Simulation summary

## Sr9Sn3N2 [P-3m1]
r2SCAN results
states at the Fermi level: 0.49 per eV per atom

## tetragonal Ca2Ga3Pt4Ta [P-4m2, tetragonal]
r2SCAN results
states at the Fermi level: 0.49 per eV per atom

## hexagonal Ga9LaRh2 [P6/mmm, hexagonal]
r2SCAN results
states at the Fermi level: 0.41 per eV per atom

## Sc6PSe5 [C2/m]
r2SCAN results
states at the Fermi level: 0.48 per eV per atom

## CaMnCoSi2 [I-4m2]
r2SCAN results
states at the Fermi level: 0.32 per eV per atom

## hexagonal AsFeMn [P-62m, hexagonal]
r2SCAN results
states at the Fermi level: 0.40 per eV per atom

## orthorhombic B4Os5Sc2 [Pbam, orthorhombic]
r2SCAN results
states at the Fermi level: 0.15 per eV per atom

## tetragonal AgSc2Zr [P4/mmm, tetragonal]
r2SCAN results
states at the Fermi level: 1.00 per eV per atom

## hexagonal CuMg3Pd2Y3 [P-62m, hexagonal]
r2SCAN results
states at the Fermi level: 0.77 per eV per atom

## orthorhombic CaP2Pt5 [Immm, orthorhombic]
r2SCAN results
states at the Fermi level: 0.55 per eV per atom

## La2Mg12Ga7 [P-3]
r2SCAN results
states at the Fermi level: 0.38 per eV per atom

## rock-salt tin monoarsenide [Fm-3m, cubic]
r2SCAN results
states at the Fermi level: 0.31 per eV per atom

## orthorhombic Al2MnSc8 [Immm, orthorhombic]
r2SCAN results
states at the Fermi level: 0.77 per eV per atom

## hexagonal Mg15Sb [P-6m2, hexagonal]
r2SCAN results
states at the Fermi level: 0.35 per eV per atom

## monoclinic Br5CuPr4 [C2/m, monoclinic]
r2SCAN+rVV10 results
states at the Fermi level: 0.42 per eV per atom

## rhombohedral La3Ni2PtRh6 [R-3m, rhombohedral]
r2SCAN results
states at the Fermi level: 0.59 per eV per atom

## monoclinic AlAu2In [P2_1/m, monoclinic]
r2SCAN results
states at the Fermi level: 0.25 per eV per atom

## CaAuZn [Pnma]
r2SCAN results
states at the Fermi level: 0.52 per eV per atom

## ScZnSi [P63/mmc]
r2SCAN results
states at the Fermi level: 0.37 per eV per atom

## TiPdPt4 [Cmmm]
r2SCAN results
states at the Fermi level: 0.69 per eV per atom

## tetragonal AsRh2SnSr [P4/nmm, tetragonal]
r2SCAN results
states at the Fermi level: 0.67 per eV per atom

## tetragonal Ba2Ga4GeZn3 [P-4m2, tetragonal]
r2SCAN results
states at the Fermi level: 0.34 per eV per atom

## orthorhombic GaGePtSc [Cmc2_1, orthorhombic]
r2SCAN results
states at the Fermi level: 0.41 per eV per atom

## tetragonal CaLa4Se5 [I4/m, tetragonal]
r2SCAN+rVV10 results
states at the Fermi level: 0.48 per eV per atom

## monoclinic Bi4NiPd2 [C2/m, monoclinic]
r2SCAN results
states at the Fermi level: 0.47 per eV per atom

## monoclinic MoRh3V [C2/c, monoclinic]
r2SCAN results
states at the Fermi level: 0.94 per eV per atom

## monoclinic Au5La5Ni2 [C2/m, monoclinic]
r2SCAN results
states at the Fermi level: 0.64 per eV per atom

## tetragonal Al8Fe4Mg [I4/mmm, tetragonal]
r2SCAN results
states at the Fermi level: 0.42 per eV per atom

## rhombohedral Au2C3Ti5 [R-3m, rhombohedral]
r2SCAN results
states at the Fermi level: 0.69 per eV per atom

## hexagonal InSb2Ti6 [P-62m, hexagonal]
r2SCAN results
states at the Fermi level: 0.48 per eV per atom